Simulation summary

Task: estimate the HSE06, on the structure from r2SCAN, of the electrons alone, at long wavelengths result for orthorhombic Gd3GaO6 (space group Cmc2_1).
Answer: birefringence 0.033 and refractive index n 1.952

Task: estimate the HSE06, on the structure from r2SCAN+U, of the electrons alone, at long wavelengths result for Na6Cu3Ti2GeO12 (space group P-1).
Answer: birefringence 0.402 and refractive index n 1.967

Task: estimate the B3LYP, of the electrons alone, at long wavelengths result for trigonal Li2Ti3Pd2AuInAl2 (space group P3m1).
Answer: birefringence 0.003 and refractive index n 4.821

Q: What does HSE06, of the electrons alone, at long wavelengths give for monoclinic indium vanadate (space group C2/m)?
A: The birefringence is 0.008 and the refractive index n is 1.906.

Q: What does r2SCANh, of the electrons alone, at long wavelengths give for La4Ga6O15 (space group Ima2)?
A: The birefringence is 0.037 and the refractive index n is 1.918.

Q: What does r2SCAN, of the electrons alone, at long wavelengths give for scheelite-type ScVO4 (space group I41/a)?
A: The birefringence is 0.166 and the refractive index n is 2.352.